TaV$_{2}$Co$_{5}$ (space group I4/mmm) by r2SCAN meta-GGA → V quadrupolar coupling magnitude 1.36 MHz, highest nuclear quadrupole resonance frequency of vanadium 0.291 MHz
Ca$_{3}$Ni$_{4}$Cu$_{4}$ (space group I$\bar{4}$3m) by r2SCAN meta-GGA → Ni quadrupolar coupling magnitude 4.38 MHz, highest nuclear quadrupole resonance frequency of nickel 2.19 MHz, electric field gradient (EFG) V$_{zz}$ at copper nuclei -4.50 ×10²¹ V/m², copper electric field gradient (EFG) asymmetry parameter 0.00, Cu quadrupolar coupling magnitude 24.0 MHz, highest nuclear quadrupole resonance frequency of copper 12.0 MHz
Rb$_{2}$Cu(CO$_{3}$)$_{2}$ (space group C2/m) by r²SCAN+U → Cu quadrupolar coupling magnitude 39.3 MHz, highest nuclear quadrupole resonance frequency of copper 19.6 MHz, electric field gradient (EFG) V$_{zz}$ at carbon nuclei 2.99 ×10²¹ V/m², carbon electric field gradient (EFG) asymmetry parameter 0.39
HfPd$_{5}$Ge (space group P4/mmm) by r2SCAN meta-GGA → Ge quadrupolar coupling magnitude 6.11 MHz, highest nuclear quadrupole resonance frequency of germanium 1.02 MHz
Ba$_{2}$CuWO$_{6}$ (space group I4/mmm) by r2SCAN meta-GGA → Cu quadrupolar coupling magnitude 84.0 MHz, highest nuclear quadrupole resonance frequency of copper 42.0 MHz, electric field gradient (EFG) V$_{zz}$ at tungsten nuclei -16.8 ×10²¹ V/m², tungsten electric field gradient (EFG) asymmetry parameter 0.03
Co$_{5}$Zn$_{2}$GeB$_{2}$ (space group P4/mbm) by r2SCAN meta-GGA → Ge quadrupolar coupling magnitude 35.9 MHz, highest nuclear quadrupole resonance frequency of germanium 5.98 MHz, electric field gradient (EFG) V$_{zz}$ at boron nuclei 0.34 ×10²¹ V/m², boron electric field gradient (EFG) asymmetry parameter 0.90, B quadrupolar coupling magnitude 0.332 MHz, highest nuclear quadrupole resonance frequency of boron 0.187 MHz